* Y3PdGa3Ge2 [P-62m]: DFT (r2SCAN) interband ε2 (3 eV) 20, interband ε2 (5 eV) 8.7
* K2Ca3I8 [C2/m]: r2SCAN+rVV10 calculated band gap 4.42 eV
* Ce2Ni5Zn2 [R-3m]: DFT (r2SCAN) electrons per atom (filled shells, Ce 5d) 2.9, band centre from the Fermi level (filled shells, Ce 5d) -2.71 eV, electrons per atom (filled shells, Ce 4f) 1.1, band centre from the Fermi level (filled shells, Ce 4f) -0.87 eV, electrons per atom (filled shells, Ni 3d) 8.9, band centre from the Fermi level (filled shells, Ni 3d) -2.03 eV
* half-Heusler ZrPdSn: DFT (PBEsol) lattice constant a 6.310 Å, density 8.365 g/cm³, mean distance to the nearest neighbour 2.732 Å [observed: a = 6.321 Å (AgAsMg type, powder), density = 8.32 g/cm³ (AgAsMg type, powder, X-ray density)]
* SnxS1−xO2 (x = 0.929) [P42/mnm], randomly mixed alloy: DFT (r2SCAN) volume 12.2 Å³/atom
* Cd5P2I4 [P31m]: r2SCAN+rVV10 calculated band gap 1.69 eV
* TaPd12In3 [P4/mmm]: DFT (r2SCAN) unscreened plasma energy of free electrons 3.45 eV, least unscreened plasma energy over polarisations 2.24 eV, plasmonic quality −ε1/ε2 at 633 nm 0.32, sunlight absorbed by an opaque piece 38 %, daylight through a 10 nm film 17 %, width of hyperbolic range 0.00 eV
* Zr2Rh3Si [R-3m]: DFT (r2SCAN) colour CIELAB (L*) 81, colour CIELAB (a*) 0.00, colour CIELAB (b*) 4, colour CIELAB (C*) 4
* YAgTe2 [C2]: r2SCAN+rVV10 formation energy -1.02 eV/atom
* LiTaF6 [R-3]: DFT (r2SCAN) electron effective mass 29.00 m_e
* Y3In3Al [C2/m]: DFT (r2SCAN) states at the Fermi level per eV per atom of its element (Y 4d) 0.83, states at the Fermi level per eV per atom of its element (In 5s) 0.025, states at the Fermi level per eV per atom of its element (In 5p) 0.26, states at the Fermi level per eV per atom of its element (Al 3p) 0.20
* AgMn(SeO4)2 [P-1]: DFT (r2SCAN) largest spin moment within a sphere 3.29 μB